Within r2SCAN, orthorhombic copper germanium selenide in Imm2 is found to have a magnetic moment of 0.00 μB/formula unit.
NaC6 in P6/mmm was studied in r2SCAN, where its magnetic moment equals 0.00 μB/formula unit.
Within r2SCAN+rVV10, MnBiTe<sub>3</sub> in C2/m is found to have a magnetic moment of 0.00 μB/formula unit.
TbCuGa2 in Cmcm, No. 63 was studied in r2SCAN (remark: 4f moments left out), where its magnetic moment equals 0.00 μB/formula unit.
Al<sub>2</sub>PdCo<sub>2</sub>IrMn<sub>2</sub> in Imma was studied in PBEsol (remark: another spin order may be lower), where its magnetic moment equals 9.02 μB/formula unit.
tricalcium uranate in R-3 was studied in HSE06, where its magnetic moment equals 0.00 μB/formula unit.
FeYB in P4/nmm was studied in PBEsol, where its magnetic moment equals 0.82 μB/formula unit.
Within PBE, DyPtIn in P-62m (remark: 4f moments left out) is found to have a magnetic moment of 0.00 μB/formula unit.
Within PBEsol, SrFe2PbO6 in P4/mmm (remark: another spin order may be lower) is found to have a magnetic moment of 7.26 μB/formula unit.
IrRhMnHf in P-42m was studied in r2SCAN (remark: another spin order may be lower), where its magnetic moment equals 5.03 μB/formula unit.
Within LDA, Mn<sub>3</sub>B<sub>4</sub> in Immm is found to have a magnetic moment of 6.06 μB/formula unit.
Within r2SCAN+rVV10, CuSbS3 in R-3 is found to have a magnetic moment of 0.00 μB/formula unit.
β-lithium aluminium hydride was studied in r2SCAN+rVV10, where its magnetic moment equals 0.00 μB/formula unit.
Rh<sub>2</sub>FeMn in P4/mmm was studied in revPBE, where its magnetic moment equals 0.00 μB/formula unit.
Within r2SCAN+rVV10, SiC2H4F4 in P-1 is found to have a magnetic moment of 0.00 μB/formula unit.
Within PBE, CaNi4O8 in R-3m (remark: other calculations of this phase find no net moment) is found to have a magnetic moment of 1.82 μB/formula unit.
Within vdW-DF-C09, IrLi<sub>4</sub>O<sub>4</sub> in C2/m (remark: not the ground state) is found to have a magnetic moment of 3.00 μB/formula unit.
Within r2SCAN, gallium sesquisulfide in R-3c is found to have a magnetic moment of 0.00 μB/formula unit.
Within r2SCAN+rVV10, SnBa<sub>2</sub>SbO<sub>6</sub> in P4/mmm is found to have a magnetic moment of 0.00 μB/formula unit.
Within r2SCAN+rVV10, WYSrBaO<sub>6</sub> in P-1 (remark: the magnetic order is undecided) is found to have a magnetic moment of 1.0 μB/formula unit.
Within r2SCAN, Pu<sub>3</sub>Cs<sub>4</sub>O<sub>10</sub> in Amm2 is found to have a magnetic moment of 8.00 μB/formula unit.
Sr2Mn2O5 in Pbam was studied in r2SCAN+U, where its magnetic moment equals 0.00 μB/formula unit.
Within r2SCAN+U, Fe7(HPO4)4(PO4)2 in P-1 is found to have a magnetic moment of 4.00 μB/formula unit.
Within r2SCAN, double perovskite RuTbSr<sub>2</sub>O<sub>6</sub> (remark: 4f moments left out) is found to have a magnetic moment of 0.00 μB/formula unit.
Within PBEsol, Pd5PtSb2 in Pbam is found to have a magnetic moment of 0.00 μB/formula unit.
CuTh<sub>2</sub> in I4/mcm was studied in r2SCAN, where its magnetic moment equals 0.00 μB/formula unit.
Within r2SCAN, magnesium fluoride in P-31m is found to have a magnetic moment of 0.00 μB/formula unit.
LiNbO3-type ZnTiO3 in R3c was studied in PBE, where its magnetic moment equals 0.00 μB/formula unit.
Within LDA, Ag<sub>3</sub>TiHf in P4mm is found to have a magnetic moment of 0.22 μB/formula unit.
MgCrC<sub>2</sub>O<sub>6</sub> in I4/mcm was studied in r2SCAN+U+rVV10, where its magnetic moment equals 0.00 μB/formula unit.
Within r2SCAN, AlGa<sub>3</sub>Ti<sub>2</sub> in I-4m2 is found to have a magnetic moment of 0.00 μB/formula unit.
ilmenite nickel(II) titanate in R-3 was studied in r2SCAN+D4 (remark: in its own antiferromagnetic order), where its magnetic moment equals 0.00 μB/formula unit.